Compound & Space group & System & Method & Remark & Result & experiment \\
\hline
MgLa$_2$ZrO$_6$ & R$\bar{3}$, rhombohedral & - & GGA-PBEsol & - & electron effective mass 1.96 m₀ & - \\
RbCoRhCl6 & C2 & - & r²SCAN+U+rVV10 & - & ΔE$_f$ -1.2 eV per atom & - \\
Co$_2$FeGeO$_6$ & R3, rhombohedral & - & r²SCAN+U & - & Co RMS displacement per axis at 298 K 0.058 Å; Fe RMS displacement per axis at 298 K 0.061 Å; Ge RMS displacement per axis at 298 K 0.054 Å; O RMS displacement per axis at 298 K 0.066 Å & - \\
Ba$_4$AlIr$_2$O$_{10}$ & Cmc2$_1$, orthorhombic & - & r²SCAN shifted to the HSE06 gap & - & theoretical energy difference ΔE (absorption onset minus band gap) 0.02 eV; photon energy at which the direct absorption coefficient reaches 10 μm⁻¹ 1.32 eV; photovoltaic efficiency limit of a 0.5 μm film from direct optical transitions 32.4 % & - \\
Pb4Sn2STe5 & P3m1 & - & MACE-MPA-0 (machine-learned potential) & - & ΔE$_f$ -0.4 eV per atom & - \\
In$_2$GeTe (101) & I$\bar{4}$2d, tetragonal & outermost layer half a plane of In, subsurface Te & r²SCAN+rVV10 & - & surface relaxation Δz of the outer In atoms (relative to the slab center, outward positive) -1.14 Å & - \\
Nd$_3$CoGaS$_7$ & P6$_3$, hexagonal & - & r²SCAN & - & total mag. moment w/o 4f contribution 0.00 μB per formula unit & - \\
Ce1 Cl2 I4 Rb2 & C2/m & - & r²SCAN+rVV10 & - & m$_h$* along b 0.77 m₀; m$_h$* (6° from a*) 5.5 m₀; hole eff. mass (6° from c) 13 m₀ & - \\
TiMoS2Se2 & P3m1 & +1.5% uniaxial strain along [11-20] & r²SCAN+D3(BJ) & - & strain averaged over the two transverse directions -0.350 % & - \\
Nb$_2$Si (110) & I4/mcm, tetragonal & - & r²SCAN & - & surface energy per unit area 2.8 J/m² & - \\
MgGaAlS$_4$ & I$\bar{4}$, tetragonal & 600 K & r²SCAN & - & median mean free path of heat-carrying phonons 43 nm; median group velocity v$_g$ of the heat carriers 3.1 km/s; median lifetime of heat-carrying phonons 13 ps & - \\
CaPtGa$_3$ & I4mm, tetragonal & - & r²SCAN & - & first-neighbor distance r(Pt–Ga) 2.45 Å; first-neighbor distance r(Ca–Ga) 3.20 Å & - \\
Sc$_5$Ru$_4$Al & P4/mmm, tetragonal & - & r²SCAN & - & ε$_2$^inter(3 eV) 15; ε$_2$^inter(5 eV) 11 & - \\
LiMgInSe3 & Cm & - & G0W0 with spin-orbit coupling & - & theoretical electronic band gap 3.2 eV & - \\
Hg$_2$(H$_2$S)(SH) & P1, triclinic & - & r²SCAN+rVV10 & - & volume-normalised absorption cross-section of a small spherical particle in water over 400–700 nm 11 μm²/μm³; volume-normalised absorption cross-section of a small spherical particle in water over 700–1350 nm 14 μm²/μm³ & - \\
MoMnSb & F$\bar{4}$3m, cubic & - & r²SCAN & - & Re(ε) at 633 nm 5.1; imaginary part of the dielectric constant at a wavelength of 633 nm 20 & - \\
BiVWO$_6$ & Pna2$_1$, orthorhombic & - & r²SCAN+U & - & calculated density 8.10 g/cc; energy above the convex hull of competing phases 16 meV/atom & - \\
Sc$_3$AlN$_4$ & P2/m, monoclinic & +0.75% equibiaxial strain in (100) & GGA-PBEsol & - & energy relative to the unstrained structure 1.616 meV/atom; mean in-plane stress (negative in compression) 3.456 GPa & - \\
Ca$_2$Pd$_4$P$_3$ & I$\bar{4}$m2, tetragonal & - & r²SCAN & - & plasma frequency 3.35 eV; rms Fermi velocity ⟨v_F²⟩^(1/2) 4.86 ×10⁵ m/s; resistivity–mean free path product (ρλ) 21.8 ×10⁻¹⁶ Ω m²; smallest principal plasma frequency 2.14 eV; largest principal plasma frequency 3.82 eV; best-axis ρλ 17.0 ×10⁻¹⁶ Ω m² & - \\
Cu$_2$TiSeTe$_2$ & Cmc2$_1$, orthorhombic & - & HSE & - & theoretical electronic band gap 0.0 eV & - \\
Ba$_2$Y$_2$Si$_2$O & I4/mmm, tetragonal & - & MACE-MPA-0+D3(BJ) (machine-learned potential) & - & elastic modulus C$_{44}$ 30.02 GPa; Poisson's ratio (Voigt–Reuss–Hill average) 0.244; v$_L$ (polycrystal) 4.755 km/s; aggregate shear-wave velocity V$_S$ 2.765 km/s; Debye temperature from elastic constants 306.2 K & - \\
Mg4Nb2O9 & P-3c1 & Dy on Mg's site, site 4d at 1/3 2/3 0.31 & r²SCAN with HSE06 band edges & further charges may be stable; 4f levels left out & (0/+) CTL above the VBM 4.33 eV; (0/+) CTL below the CBM 0.95 eV & - \\
CuIn$_3$ & P2$_1$/m, monoclinic & - & r²SCAN & - & reflectivity for light of wavelength 450 nm 86 %; reflectivity for light of wavelength 550 nm 85 %; reflectivity for light of wavelength 633 nm 84 %; reflectivity for light of wavelength 650 nm 84 % & - \\
LaPdAuGe$_2$ (100) & P4/nmm, tetragonal & outermost layer LaPdAuGe$_2$, subsurface LaPdAuGe$_2$ & r²SCAN & - & surface energy per unit area 1.1 J/m² & - \\
Cs$_4$Mg$_2$Cd$_2$AsP$_3$ & Fmm2, orthorhombic & - & GGA-PBEsol & - & formation energy referenced to the P$\bar{4}$m2 phases of Cs$_2$MgCdP$_2$ and Cs$_2$MgCdAs$_2$ 1.702 meV/atom & - \\
GaBF4 & Pnma & electrons & HSE06 + spin-orbit coupling & - & thermopower at 600 K for a doping level of 1e+18 cm⁻³ -631 uV/K; thermopower at 600 K for a doping level of 1e+19 cm⁻³ -433 uV/K; thermopower at 600 K for a doping level of 1e+20 cm⁻³ -242 uV/K; thermopower at 600 K for a doping level of 1e+21 cm⁻³ -96 uV/K & - \\
MgP$_2$ & I4$_1$22, tetragonal & - & GGA-PBEsol & doubtful & static relative permittivity 13 & - \\
Ca2Ir2Al7Cd & P2/m & - & r²SCAN & - & V/N 19 Å³ per atom & - \\
CaF2 & Fm-3m & - & HSE & - & theoretical smallest direct gap 9.616 eV; m$_h$* (harmonic average over directions) 1.948 m₀ & smallest direct gap = 11.7 eV (fluorite, single crystal, Γ15-Γ1 interband transition, above exciton peak, reflection spectra) \\
Rb$_2$ZrI$_3$Br$_3$ & R$\bar{3}$m, rhombohedral & P = 3 GPa & DD-r²SCANH & - & theoretical electronic band gap 3.2 eV & - \\
TaNbCTe$_2$ & P3m1, trigonal & - & HSE & - & theoretical band gap with SOC 0.00 eV & - \\
Ca$_2$Pb & Pnma, orthorhombic & - & r²SCAN & - & static relative permittivity 26 & - \\